Calculated properties

Q: What does r²SCAN+U give for Zr2MnCaO6(10-11) surface in No. 146 (on: cation) (remark: with the H2O and NH3 split)?
A: The adsorption energy difference (H2O minus NH3) at a metal or metalloid cation site is -0.88 eV.

Task: estimate the r²SCAN+rVV10 result for ZnN2H6Cl2 in No. 46.
Answer: a-axis hole mass m_h,a 0.72 m_e, hole effective mass along the b axis 3.4 m_e and c-axis hole effective mass 5.1 m_e